First-principles data

crystal & symmetry & system & functional & Seebeck coefficient at 900 K and a carrier concentration of 1e+18 cm⁻³ [μV/K] & Seebeck coefficient at 900 K and a carrier concentration of 1e+19 cm⁻³ [μV/K] & Seebeck coefficient at 900 K and a carrier concentration of 1e+20 cm⁻³ [μV/K] & Seebeck coefficient at 900 K and a carrier concentration of 1e+21 cm⁻³ [μV/K] \\
\hline
ordered BeSe$_{0.5}$S$_{0.5}$ & No. 115 & holes & r2SCAN + SOC & 686 & 489 & 298 & 141 \\